Computed values

| compound | space group | method | Sommerfeld constant [mJ/(mol K²)] |
|---|---|---|---|
| CoIr10Ni | I4/mmm | PBEsol+DMFT | 50.59 |
| CuNi2S6 | C2/m | PBEsol+DMFT | 20.718 |